| crystal | symmetry | functional | result |
|---|---|---|---|
| Sc20Si12C | P2/m | DFT-r2SCAN | energy above hull 2 meV/atom; cohesive energy 5.19 eV/atom; states at Fermi level 0.54 per eV per atom; unenhanced Sommerfeld coefficient 41.6 mJ/(mol K²); density 3.28 g/cm³ |
| Ta5Ga2Sn | Fmmm | DFT-r2SCAN | energy above hull 16 meV/atom; cohesive energy 6.33 eV/atom; states at Fermi level 0.61 per eV per atom; unenhanced Sommerfeld coefficient 11.60 mJ/(mol K²); density 13.91 g/cm³; formation energy with spin-orbit coupling -0.252 eV/atom |